- BaAg6Sn4 (space group P-6m2): r2SCAN EFG tensor eigenvalue V_zz for Ba -2.20 ×10²¹ V/m², Ba quadrupolar asymmetry parameter η_Q 0.00, unsigned quadrupole coupling constant (QCC) of Ba 12.6 MHz, highest pure quadrupole resonance frequency of barium 6.29 MHz
- BaTa2As2 (space group I4/mmm): r2SCAN EFG tensor eigenvalue V_zz for Ba -9.81 ×10²¹ V/m², Ba quadrupolar asymmetry parameter η_Q 0.00, unsigned quadrupole coupling constant (QCC) of Ba 56.0 MHz, highest pure quadrupole resonance frequency of barium 28.0 MHz, EFG tensor eigenvalue V_zz for Ta 20.0 ×10²¹ V/m², Ta quadrupolar asymmetry parameter η_Q 0.00
- La3AuN (space group Cmcm): r2SCAN+rVV10 EFG tensor eigenvalue V_zz for N 0.57 ×10²¹ V/m², N quadrupolar asymmetry parameter η_Q 0.31, unsigned quadrupole coupling constant (QCC) of N 0.282 MHz, highest pure quadrupole resonance frequency of nitrogen 0.234 MHz
- V4GaGeN2 (space group P-6m2): r2SCAN EFG tensor eigenvalue V_zz for Ga -14.2 ×10²¹ V/m², Ga quadrupolar asymmetry parameter η_Q 0.00, unsigned quadrupole coupling constant (QCC) of Ga 58.8 MHz, highest pure quadrupole resonance frequency of gallium 29.4 MHz, EFG tensor eigenvalue V_zz for Ge -19.0 ×10²¹ V/m², Ge quadrupolar asymmetry parameter η_Q 0.00
- Nb4Co4Si7 (space group I4/mmm): r2SCAN EFG tensor eigenvalue V_zz for Co -1.07 ×10²¹ V/m², Co quadrupolar asymmetry parameter η_Q 0.26, unsigned quadrupole coupling constant (QCC) of Co 10.9 MHz, highest pure quadrupole resonance frequency of cobalt 2.32 MHz
- Ca2Mg2As2O (space group I4/mmm): r2SCAN EFG tensor eigenvalue V_zz for O -1.66 ×10²¹ V/m², O quadrupolar asymmetry parameter η_Q 0.00, unsigned quadrupole coupling constant (QCC) of O 1.03 MHz, highest pure quadrupole resonance frequency of oxygen 0.309 MHz
- Li2MgGeBr6 (space group R3): r2SCAN+rVV10 EFG tensor eigenvalue V_zz for Mg 0.067 ×10²¹ V/m², Mg quadrupolar asymmetry parameter η_Q 0.00, unsigned quadrupole coupling constant (QCC) of Mg 0.320 MHz, highest pure quadrupole resonance frequency of magnesium 0.096 MHz, EFG tensor eigenvalue V_zz for Ge 0.17 ×10²¹ V/m², Ge quadrupolar asymmetry parameter η_Q 0.00
- CsKYb2P2 (space group P4mm): r2SCAN+rVV10 EFG tensor eigenvalue V_zz for Cs -2.71 ×10²¹ V/m², Cs quadrupolar asymmetry parameter η_Q 0.00, unsigned quadrupole coupling constant (QCC) of Cs 0.225 MHz, highest pure quadrupole resonance frequency of cesium 0.048 MHz, EFG tensor eigenvalue V_zz for K -1.08 ×10²¹ V/m², K quadrupolar asymmetry parameter η_Q 0.00
- YNiBC (space group P4/nmm): r2SCAN EFG tensor eigenvalue V_zz for B -1.63 ×10²¹ V/m², B quadrupolar asymmetry parameter η_Q 0.00, unsigned quadrupole coupling constant (QCC) of B 1.60 MHz, highest pure quadrupole resonance frequency of boron 0.800 MHz, EFG tensor eigenvalue V_zz for C -1.69 ×10²¹ V/m², C quadrupolar asymmetry parameter η_Q 0.00
- Hf4FeNi (space group I422): r2SCAN EFG tensor eigenvalue V_zz for Ni -1.03 ×10²¹ V/m², Ni quadrupolar asymmetry parameter η_Q 0.25, unsigned quadrupole coupling constant (QCC) of Ni 4.02 MHz, highest pure quadrupole resonance frequency of nickel 2.03 MHz
- ZrTiSbAs (space group P63mc): r2SCAN EFG tensor eigenvalue V_zz for As 2.26 ×10²¹ V/m², As quadrupolar asymmetry parameter η_Q 0.00, unsigned quadrupole coupling constant (QCC) of As 17.0 MHz, highest pure quadrupole resonance frequency of arsenic 8.51 MHz
- stannite Cu2HgSiTe4 (space group I-42m): r2SCAN+rVV10 EFG tensor eigenvalue V_zz for Cu -0.60 ×10²¹ V/m², Cu quadrupolar asymmetry parameter η_Q 0.00, unsigned quadrupole coupling constant (QCC) of Cu 3.18 MHz, highest pure quadrupole resonance frequency of copper 1.59 MHz, EFG tensor eigenvalue V_zz for Si -0.22 ×10²¹ V/m², Si quadrupolar asymmetry parameter η_Q 0.00